DFT results

Q: What does PBE give for MgZnO2 [Pmn21]?
A: The unit cell volume (8 atoms) is 98.20 Å³.

Q: What does r²SCAN give for Mg6AlSn [P-6m2]?
A: The unit cell volume (Z = 1) is 170.7 Å³.

Task: estimate the r2SCAN+D3(BJ) result for HP1-silicon disulfide [P2_1/c, No. 14].
Answer: unit-cell volume (12 atoms) 272.4 Å³

Task: estimate the r2SCAN+rVV10 result for GaSi4P [P3m1, No. 156].
Answer: cell volume 120.5 Å³, number of atoms in the cell 6 and volume per atom 20.09 Å³

Task: estimate the r²SCAN result for Rh2WIn [P4/mmm, No. 123].
Answer: cell volume (4 atoms) 62.08 Å³

Task: estimate the r²SCAN result for SrCa2Ti3N6 [C2/m, No. 12].
Answer: conventional cell volume 287.0 Å³ and number of formula units Z 2

Task: estimate the r2SCAN+rVV10 result for RbHgSbSe3 [P2_1/c, No. 14].
Answer: cell volume 740.2 Å³ and number of formula units Z 4

Task: estimate the r²SCAN result for Ta3Ru2 [Cmmm, No. 65].
Answer: unit cell volume 322.0 Å³ and number of formula units Z 4

Task: estimate the r2SCAN+D3(BJ) result for C2H6Zn [P21/c].
Answer: volume of the unit cell 333.3 Å³ and number of formula units Z 4

Task: estimate the EAM (force field) result for MgAg2Cu [I-4m2, No. 119].
Answer: unit cell volume (Z = 2) 136.3 Å³ and volume per atom 17.03 Å³

Q: What does PBEsol give for MgZn2O3 [R3, No. 146]?
A: The unit cell volume (hexagonal axes) is 426.8 Å³ and the number of formula units Z is 6.

Task: estimate the PET-OMat-S (machine-learned potential) result for MnFeGe2 [P2_1, No. 4].
Answer: unit-cell volume 105.5 Å³ and number of formula units Z 2

Task: estimate the LDA result for Zr4IrRh3As4 [P-43m, No. 215].
Answer: volume of the unit cell 216.7 Å³ and number of formula units Z 1

Q: What does LDA give for PbZrO3 [R3c]?
A: The volume of the unit cell (hexagonal axes, Z = 6) is 414.2 Å³.

Task: estimate the r2SCAN+U result for FeSbF4 [C2/m, No. 12].
Answer: volume of the unit cell 407.0 Å³ and number of atoms in the cell 24

Q: What does r²SCAN give for MgBe7S8 [C2, No. 5]?
A: The unit cell volume is 490.6 Å³, the number of atoms in the cell is 32 and the volume per atom is 15.33 Å³.

Q: What does PBEsol give for BaFeZnF6 [P312, No. 149]?
A: The cell volume (Z = 1) is 140.4 Å³.

Task: estimate the r2SCAN+rVV10 result for Hg2TeS [P3m1].
Answer: unit cell volume 120.3 Å³ and number of formula units Z 1

Task: estimate the PBEsol result for BeCdGe2P4 [I-4, No. 82].
Answer: volume of the conventional unit cell (Z = 2) 315.1 Å³

Task: estimate the LAK result for InAl2P3 [P3m1].
Answer: volume of the unit cell 135.9 Å³ and number of atoms in the cell 6

Task: estimate the SevenNet-l3i5 (machine-learned potential) result for K2Na2OBr2 [I4/mmm, No. 139].
Answer: conventional cell volume (Z = 2) 418.1 Å³

Task: estimate the r²SCAN result for FeCoP [Pnma, No. 62].
Answer: unit-cell volume 129.1 Å³ and number of formula units Z 4

Q: What does PBEsol give for Ta6Nb [R-3, No. 148]?
A: The volume of the conventional unit cell (hexagonal axes, 21 atoms) is 370.1 Å³ and the volume per atom is 17.62 Å³.

Q: What does r²SCAN give for WC-type hafnium monosulfide [P-6m2, No. 187]?
A: The volume of the unit cell (Z = 1) is 34.24 Å³ and the volume per atom is 17.12 Å³.

Task: estimate the PBE result for In3Ga [Fm-3m].
Answer: unit cell volume (16 atoms) 420.7 Å³ and volume per atom 26.30 Å³

Task: estimate the PBEsol result for CaLaRh4Ge4 [P4/mmm].
Answer: cell volume V (10 atoms) 178.7 Å³

Q: What does rVV10 give for ZrSnPtSe3Te3 [Cm, No. 8]?
A: The cell volume V is 992.2 Å³, the number of formula units Z is 4 and the volume per atom is 27.56 Å³.

Task: estimate the r2SCANh result for Ga15BAs12P4 [R3m, No. 160].
Answer: unit cell volume (hexagonal axes) 2044 Å³ and number of formula units Z 3

Q: What does MACE-MPA-0 (machine-learned potential) give for Pb3Pt2S4Se [Cm, No. 8]?
A: The unit cell volume (Z = 2) is 470.7 Å³.

Q: What does LDA give for ordered AlTe0.5Se0.5 [P4/mmm, No. 123]?
A: The unit-cell volume (4 atoms) is 82.89 Å³.

Q: What does PBEsol give for Fe6AlInC2 [Fm-3m, No. 225]?
A: The conventional cell volume is 425.4 Å³ and the number of formula units Z is 4.

Task: estimate the r²SCAN result for TiVO4 [I-4m2, No. 119].
Answer: conventional cell volume (Z = 2) 133.1 Å³ and volume per atom 11.09 Å³